DFT results

At the DFT (r2SCAN) level, CdZnSe<sub>2</sub> in P4/mmm, No. 123 shows a unit cell volume of 84.16 Å³ and a number of formula units Z of 1.